DFT results

crystal, symmetry, theory, result
intermetallic MgZr2Pt9, "P4/mmm, no. 123", r2SCAN meta-GGA, E_above_hull 0.0 meV/atom; cohesive energy Ec 6.33 eV/atom; total density of states (TDOS) at EF 0.54 per eV per atom; bare Sommerfeld coefficient 15.1 mJ/(mol K²); density 17.09 g cm⁻³; energy of formation including the spin-orbit interaction -0.947 eV/atom
intermetallic Tm5Mg24, "I-43m, no. 217", r2SCAN meta-GGA, E_above_hull 0.0 meV/atom; total density of states (TDOS) at EF 0.60 per eV per atom; bare Sommerfeld coefficient 40.9 mJ/(mol K²); density 3.40 g cm⁻³
MgHfRuIr, F-43m, r2SCAN meta-GGA, E_above_hull 28 meV/atom; cohesive energy Ec 6.05 eV/atom; total density of states (TDOS) at EF 0.57 per eV per atom; bare Sommerfeld coefficient 5.40 mJ/(mol K²); density 12.97 g cm⁻³; energy of formation including the spin-orbit interaction -0.671 eV/atom
calcium palladium copper antimonide Ca2Pd4CuSb3, "P-4m2, no. 115", r2SCAN meta-GGA, E_above_hull 51 meV/atom; cohesive energy Ec 3.91 eV/atom; total density of states (TDOS) at EF 0.44 per eV per atom; bare Sommerfeld coefficient 10.4 mJ/(mol K²); density 7.34 g cm⁻³; energy of formation including the spin-orbit interaction -0.695 eV/atom